Within r2SCAN, NbCo2Cu (Fm-3m) is found to have a unit cell volume of 194.9 Å³, a number of formula units Z of 4 and a volume per atom of 12.18 Å³.